{"formula": "Hg2SO4", "sg": "P2/c", "xc": "r2SCAN+rVV10", "vibrational free energy (50 K) [meV/atom]": 73, "vibrational free energy (100 K) [meV/atom]": 68, "vibrational free energy (200 K) [meV/atom]": 50, "vibrational free energy (298 K) [meV/atom]": 24, "vibrational free energy (600 K) [meV/atom]": -88, "vibrational free energy (1000 K) [meV/atom]": -289}
{"formula": "ScCu2AgGa2 intermetallic", "sg": "P-3m1", "xc": "r2SCAN meta-GGA", "absorption of a small sphere in water (400 to 700 nm) [μm²/μm³]": 22, "absorption of a small sphere in water (700 to 1350 nm) [μm²/μm³]": 4.5}
{"formula": "La2Ge3Si", "sg": "Fmmm", "xc": "r2SCAN meta-GGA", "electrons per atom (filled shells, Ge 4p)": 2.7, "band centre from the Fermi level (filled shells, Ge 4p) [eV]": -3.31, "electrons per atom (filled shells, Si 3p)": 2.7, "band centre from the Fermi level (filled shells, Si 3p) [eV]": -3.55}
{"formula": "SrMn2O4", "sg": "Pbcm", "xc": "HSE06 hybrid DFT", "calculated band gap [eV]": 4.0}
{"formula": "SrCaPd4Sn2 intermetallic", "sg": "P-6m2", "xc": "r2SCAN meta-GGA", "reflectance (450 nm) [%]": 32, "reflectance (550 nm) [%]": 45, "reflectance (633 nm) [%]": 57, "reflectance (650 nm) [%]": 59}
{"formula": "lanthanum rhodium silicide (LaRhSi2)", "sg": "Pnma", "xc": "r2SCAN meta-GGA", "mean Bader basin volume (La) [Å³]": 21.0, "mean Bader basin volume (Rh) [Å³]": 20.1, "mean Bader basin volume (Si) [Å³]": 17.7}
{"formula": "La3Pd2Pt", "sg": "Cmmm", "xc": "r2SCAN meta-GGA", "unscreened plasma energy of free electrons [eV]": 4.81, "least unscreened plasma energy over polarisations [eV]": 4.69, "lowest plasmon [eV]": 10.86, "sunlight absorbed by an opaque piece [%]": 46, "daylight through a 10 nm film [%]": 24, "width of hyperbolic range [eV]": 0.00}
{"formula": "copper tungsten molybdenum oxide (Cu4W3MoO16)", "sg": "P1", "xc": "r2SCAN shifted to the HSE06 gap", "onset of direct absorption at 1 per μm [eV]": 3.48, "calculated onset above band gap [eV]": 0.08, "onset of direct absorption at 10 per μm [eV]": 3.80, "direct absorption at 589 nm [per μm]": 0.00, "efficiency of an ideal solar cell 0.5 μm thick by direct absorption [%]": 1.3}
{"formula": "BeGeN2", "sg": "Pna21", "case": "nitrogen self-interstitial (N(i))", "xc": "HSE06 hybrid DFT", "transition level above valence band (-1/-3) [eV]": 4.85, "transition level below conduction band (-1/-3) [eV]": 0.17}
{"formula": "bismuth magnesium gallium oxide (BiMg2GaO6)", "sg": "R3", "xc": "r2SCAN meta-GGA", "shear modulus [GPa]": 85.8, "Young's modulus [GPa]": 219, "Poisson ratio": 0.28, "density [g/cm³]": 6.43, "hydrostatic bulk modulus [GPa]": 163, "universal anisotropy index": 0.16}
{"formula": "Cs2CmF6", "sg": "P-3m1", "xc": "r2SCAN meta-GGA", "nearest neighbours (Cm–F) [Å]": 2.15, "nearest neighbours (Cs–F) [Å]": 3.06}
{"formula": "Na3OCl", "sg": "Pm-3m", "case": "O vacancy", "xc": "r2SCAN with HSE06 band edges", "remark": "further charges may be stable", "zero phonon line (hole capture at charge +1) [eV]": 1.84, "relaxation energy (hole capture at charge +1) [eV]": 1.40, "mean phonon energy (hole capture at charge +1) [meV]": 25, "lower bound on the Huang Rhys factor (hole capture at charge +1)": 56.8, "classical barrier to nonradiative capture (hole capture at charge +1) [eV]": 0.03}
{"formula": "AuAsTe4", "sg": "C2/m", "xc": "r2SCAN+rVV10", "elastic constant (C55) [GPa]": 13.6, "elastic constant (C66) [GPa]": 41.4}
{"formula": "cubic Sc2O3(110)/tetragonal AlInP2(112) [zincblende (110)] interface", "xc": "r2SCAN+rVV10 with HSE06 band edges", "valence offset (film less substrate) [eV]": -2.07, "conduction offset (film less substrate) [eV]": 1.43}
{"formula": "lanthanum magnesium rhodium germanide (LaMgRhGe2)", "sg": "I-4m2", "xc": "r2SCAN meta-GGA", "permittivity at 633 nm (ε1)": 1.9, "permittivity at 633 nm (ε2)": 16}
{"formula": "CdSb-type ZnSb", "case": "zinc vacancy (VZn), in the growth that favours it most", "xc": "r2SCAN with HSE06 band edges", "remark": "further charges may be stable", "formation energy with Fermi level in mid gap [eV]": 0.29}